When BaP10 [No. 36] is calculated with DFT-r2SCAN, the volume of the unit cell (44 atoms) is 1011 Å³ and the volume per atom is 22.98 Å³.

When Cd2TeSe [No. 115] is calculated with PBEsol+D3(BJ), the volume of the unit cell is 121.3 Å³ and the number of formula units Z is 1.

We ran DFT-PBEsol on Cs2SnGeCl6 [No. 123] and found that its volume of the unit cell is 309.9 Å³ and its number of formula units Z is 1.

When ErCuPb [P63mc] is calculated with DFT-r2SCAN, the volume of the unit cell (Z = 2) is 130.6 Å³.

When BaIn2ZrSe6 [No. 14] is calculated with DFT-r2SCAN, the volume of the unit cell is 2270 Å³ and the number of atoms in the cell is 80.

We ran rVV10 on SnPtSe4 [P-3m1] and found that its volume of the unit cell is 145.4 Å³ and its number of atoms in the cell is 6.

We ran PET-OMat-S (machine-learned potential) on Cd2Sn4S3Se3 [No. 10] and found that its volume of the unit cell (12 atoms) is 301.7 Å³.

We ran DFT-r2SCAN on Th2CeO6 [No. 71] and found that its volume of the unit cell is 256.4 Å³, its number of formula units Z is 2 and its volume per atom is 14.24 Å³.

We ran PET-OMAD-S (machine-learned potential) on Hf2PdAu3 [P4mm] and found that its volume of the unit cell (Z = 1) is 105.2 Å³.

We ran r²SCAN+U on Cu5TaO6 [No. 2] and found that its volume of the unit cell (12 atoms) is 144.4 Å³.

When MoCu [No. 62] is calculated with DFT-r2SCAN, the volume of the unit cell is 218.1 Å³ and the number of formula units Z is 8.

We ran DFT-PBEsol on HfTi5C4 [No. 12] and found that its volume of the unit cell is 247.6 Å³, its number of formula units Z is 2 and its volume per atom is 12.38 Å³.

When PdO2 [Pa-3] is calculated with DFT (LDA), the volume of the unit cell (12 atoms) is 126.0 Å³.

When Cu2NiWO5 [P-1] is calculated with r²SCAN+U, the volume of the unit cell is 418.7 Å³, the number of formula units Z is 4 and the volume per atom is 11.63 Å³.

When Fe2Rh3 [I4/mmm] is calculated with DFT-r2SCAN, the volume of the unit cell is 136.5 Å³ and the number of formula units Z is 2.

When MoSi2-type Hf2Cu is calculated with revPBE+D3, the volume of the unit cell (6 atoms) is 108.3 Å³.

We ran DFT-PBEsol on Al4N3As [Amm2] and found that its volume of the unit cell (16 atoms) is 208.0 Å³.

We ran DFT-r2SCAN on SnPtS4 [No. 109] and found that its volume of the unit cell (Z = 4) is 499.9 Å³.

We ran N12 on TiZrW2Si2 [I4mm] and found that its volume of the unit cell is 194.5 Å³ and its number of atoms in the cell is 12.

We ran DFT-r2SCAN on Ca2PdPt [No. 225] and found that its volume of the unit cell is 336.3 Å³, its number of atoms in the cell is 16 and its volume per atom is 21.02 Å³.

We ran DFT-HSE06 on Ga2AlB2Sb5 [R3m] and found that its volume of the unit cell (hexagonal axes) is 730.8 Å³ and its number of formula units Z is 3.

When Cr4C3 [No. 65] is calculated with DFT-r2SCAN, the volume of the unit cell (14 atoms) is 135.7 Å³ and the volume per atom is 9.690 Å³.

When CsRbCdCa2O4 [No. 8] is calculated with DFT-PBEsol, the volume of the unit cell is 353.6 Å³ and the number of atoms in the cell is 18.

We ran MS2 on AlIn3P4 [No. 215] and found that its volume of the unit cell is 193.5 Å³ and its number of formula units Z is 1.

When KNaO [No. 129] is calculated with SevenNet-l3i5+D3(BJ) (machine-learned potential), the volume of the unit cell is 97.40 Å³, the number of formula units Z is 2 and the volume per atom is 16.23 Å³.

When RbScH4 [No. 119] is calculated with DFT-PBEsol, the volume of the unit cell is 187.4 Å³ and the number of atoms in the cell is 12.

We ran r²SCAN+D3 on LiAlTe2 [No. 160] and found that its volume of the unit cell (hexagonal axes) is 346.8 Å³, its number of formula units Z is 3 and its volume per atom is 28.90 Å³.

When Na2BaNb4O8 [No. 194] is calculated with r²SCAN+rVV10, the volume of the unit cell (Z = 2) is 387.0 Å³.

We ran HISS+SOC on Ir2ZnGa [No. 123] and found that its volume of the unit cell is 53.85 Å³, its number of atoms in the cell is 4 and its volume per atom is 13.46 Å³.

When Na2Li2ZrSO3 [No. 8] is calculated with DFT-HSE06, the volume of the unit cell is 242.4 Å³, the number of atoms in the cell is 18 and the volume per atom is 13.46 Å³.

We ran DFT-r2SCAN on LiInS [Cmcm] and found that its volume of the unit cell is 270.7 Å³ and its number of formula units Z is 4.

We ran DFT-r2SCAN on BaInZn2Ge [No. 44] and found that its volume of the unit cell (10 atoms) is 235.0 Å³ and its volume per atom is 23.50 Å³.